crystal, space group, system, method, remark, result
Sc2Ti2Sn2O(100), #139, 10.3 Å thick film, LDA, -, WF 3.8 eV
Y5CoTe4, #87, -, r²SCAN+rVV10, -, ΔE to next VB (same spin) 0.15 eV
Ba4Hf3PbO12, #123, -, r²SCAN, -, lowest Γ-point phonon frequency excluding acoustic modes (imaginary reported as negative) 54.64 1/cm; mean clamped-ion dielectric constant 4.617; direction-averaged n(0) 2.149
Sr2SeI2, P-3m1, -, vdW-DF2, -, calculated bandgap 2.9 eV
KAsO3, P-1, -, r²SCAN shifted to the HSE06 gap, -, direct absorption onset at α = 1 μm⁻¹ 5.75 eV; calculated excess of the optical onset over the energy gap 0.38 eV; direct absorption onset at α = 10 μm⁻¹ 6.31 eV; direct optical absorption coefficient α at λ = 589 nm 0.00 per μm; ideal solar cell efficiency for a 0.5 μm thick absorber with direct absorption only 0.0 %
SmNi3B2, #191, -, WC, -, "near-Fermi-level density of states (DOS, window half-width ≈ 0.2 eV) 1.482 states/eV per atom; spin polarisation of the electronic states near the Fermi level 64.90 %; largest atomic spin magnetic moment 5.483 μ_B"
K2AgFeF6, #225, -, r²SCAN+U, -, average net Bader charge per K atom 0.91 e; average net Bader charge per Ag atom 0.81 e; average net Bader charge per Fe atom 2.10 e; average net Bader charge per F atom -0.79 e
TiPd5Ge, P4/mmm, -, r²SCAN, -, "unscreened intraband plasma energy 2.66 eV; minimum principal-axis bare plasma energy ħω_p,min 2.54 eV; solar absorptance at zero transmittance 39 %; T_vis of a 10 nm film 11 %; hyperbolic bandwidth 0.00 eV; ⟨ε_2^inter⟩ (800–2500 nm) 31"
MgAl2H8, P-3m1, -, HSE06, -, calculated band gap energy E_g of the free-standing monolayer 6.00 eV
P21/m HfS3(001) on P42/mnm GeO2(110), -, -, r²SCAN+rVV10 with HSE06 band edges, -, valence band offset of HfS3 with respect to GeO2 2.72 eV; conduction band offset of HfS3 with respect to GeO2 0.912 eV
Ti3WRu3Co, #99, -, PBEsol, -, net spin moment 0.2 μB per atom
amorphous O0.625Al0.25Hf0.125, -, Cu substituting for Hf, HSE06, this method failed its lab check; a learned potential made the glass, standard deviation of the (0/-1) charge transition level above the VBM across sites 0.26 eV; standard deviation of the (-1/-2) charge transition level above the VBM across sites 0.36 eV; standard deviation of the (-2/-3) charge transition level above the VBM across sites 0.54 eV
ordered Ba0.75Sr0.125Ca0.125, #38, -, r²SCAN, -, Drude plasma frequency 1.14 eV; square root of the mean-square Fermi velocity 2.04 ×10⁵ m/s; smallest principal plasma frequency 1.09 eV; largest intraband plasma frequency 1.18 eV
Ag3PbCl2F6, #12, -, r²SCAN, -, calculated bandgap 0.0 eV
Mg2RhIr2Zn5, P4/mbm, -, r²SCAN, -, formation energy -0.3 eV/atom
rhombohedral TiF3, R-3c, -, r²SCAN0, -, net spin moment 0.2 μB per atom
Ta2GaC, #166, -, PET-MAD-S 1.6 (machine-learned potential), without LO-TO splitting, top zone-centre optical mode 621 1/cm
CoIr3Sb4Se4, #146, -, PBEsol, -, lowest Γ-point phonon frequency excluding acoustic modes (imaginary reported as negative) 97.72 1/cm
SrCu3Mn4O12, #204, -, r²SCAN+U, -, calculated bandgap 0.0 eV
AlTi7N8(100), #225, "terminated by Ti4N4 over AlTi3N4 and, on the other side, terminated by AlTi3N4 over Ti4N4", r²SCAN, -, average surface energy 1.50 J/m²; mean tensile surface stress averaged over in-plane directions 4.1 N/m
stannite-type CZSiS, -, antisite Si on the Zn sublattice, r²SCAN with HSE06 band edges, -, emission linewidth at 300 K for electron capture by the +1 charge state 0.44 eV
Al11O15N, #1, temp. 600 K, r²SCAN, -, a-axis lattice thermal conductivity of a single 100 nm grain 8.1 W m⁻¹ K⁻¹; intragrain lattice thermal conductivity along b for a grain size of 100 nm 9.1 W m⁻¹ K⁻¹; κ_L ∥ c (within one 100 nm grain) 7.8 W m⁻¹ K⁻¹
FeCo5(10-10), #189, 7.4 Å thick film, LDA, -, net spin moment 1.8 μB per atom
MgNiRh4Al2, P4/mmm, -, r²SCAN, -, CIELAB lightness 81; a* (CIELAB colour) 0.00; yellowness (b*) 2; CIELAB chroma C* 2